Computed values

hafnium zirconium thallium boride Hf2Zr2Tl3B3 in No. 156; r2SCAN meta-GGA; unit-cell volume (10 atoms) 178.1 Å³; volume per atom 17.81 Å³
MgNi2Sn in Fm-3m; r2SCAN meta-GGA; unit-cell volume (Z = 4) 228.2 Å³
LaTaSbO in P4/nmm; DFT-LDA; unit-cell volume (8 atoms) 162.7 Å³; volume per atom 20.33 Å³
lead hafnium tin oxide Pb2HfSnO6 in No. 123; GGA-PBE; unit-cell volume (Z = 1) 142.3 Å³
vanadium nickel silicide VNi2Si2 in No. 139; SevenNet-l3i5 (machine-learned potential); unit-cell volume (Z = 2) 129.2 Å³; volume per atom 12.92 Å³
manganese cadmium zinc oxide MnCd2ZnO4 in No. 156; PET-OMat-S (machine-learned potential); unit-cell volume (Z = 1) 121.2 Å³
TbFe4B4 in P42/n; GGA-PBE; unit-cell volume (Z = 2) 184.3 Å³
SnSb (tin antimonide) in No. 63; r²SCAN+rVV10; unit-cell volume 238.2 Å³; number of atoms in the cell 8
Zr2AlN MAX phase; r2SCAN meta-GGA; unit-cell volume (Z = 2) 131.3 Å³; volume per atom 16.41 Å³
ScAsRu2O6 in No. 12; GGA-PBEsol; unit-cell volume 218.5 Å³; number of atoms in the cell 20; volume per atom 10.93 Å³
scandium indium nitride ScIn2N3 in No. 71; PET-OMat-S (machine-learned potential); unit-cell volume 150.8 Å³; number of atoms in the cell 12
tantalum vanadium boride TaVB4 in No. 191; r²SCAN+D3(BJ)-ATM+SOC; unit-cell volume 50.31 Å³; number of atoms in the cell 6; volume per atom 8.386 Å³
Fe6AlTi4O16(AsO4) in No. 5; r²SCAN+U; unit-cell volume (64 atoms) 799.4 Å³
HfNi2Ga in Fm-3m; PET-OMAD-S (machine-learned potential); unit-cell volume (Z = 4) 216.6 Å³
lead germanide Pb3Ge5 in No. 38; r2SCAN meta-GGA; unit-cell volume (Z = 2) 472.1 Å³
hafnium ruthenium nitride Hf29RuN40 in No. 12; r2SCAN meta-GGA; unit-cell volume (140 atoms) 1821 Å³